Simulation summary

| Crystal | Symmetry | Theory | Unit-cell volume (24 atoms) [Å³] |
|---|---|---|---|
| Al₄BaSe₇ | Pc | r²SCAN0 | 637.4 |